[DFT-PBEsol] Al2GaIn2N5 (C2): unit-cell volume = 248.3 Å³, number of formula units Z = 2
[SevenNet-l3i5 (machine-learned potential)] potassium antimonide (K3Sb) (P63/mmc): unit-cell volume = 352.3 Å³, number of atoms in the cell = 8
[DFT-r2SCAN] Mn2GaV2Se8 (Imm2): unit-cell volume (26 atoms) = 572.8 Å³
[DFT-HSE06] STaTe (F-43m): unit-cell volume (Z = 16) = 1176 Å³, volume per atom = 24.50 Å³
[DFT-r2SCAN] In3ZnZr2 (I41md): unit-cell volume = 500.2 Å³, number of atoms in the cell = 24, volume per atom = 20.84 Å³
[PET-OMAD-S (machine-learned potential)] Ag2Zn (I4/mmm): unit-cell volume (Z = 2) = 93.55 Å³
[rev-vdW-DF2] Ba2BiO6Ta (Pmm2): unit-cell volume (10 atoms) = 176.5 Å³
[DFT (LDA)] C18F12 (C2/c): unit-cell volume (120 atoms) = 1324 Å³
[DFT-r2SCAN] NiPaPt2 (Cmcm): unit-cell volume (Z = 4) = 270.4 Å³
[DFT-PBEsol] AgZr4 (I4/mmm): unit-cell volume (Z = 2) = 210.7 Å³
[DFT (LDA)] IrSr2 (Fm-3m): unit-cell volume (12 atoms) = 349.7 Å³
[DFT-r2SCAN] Pt2NiAl (I4/mmm): unit-cell volume = 109.0 Å³, number of atoms in the cell = 8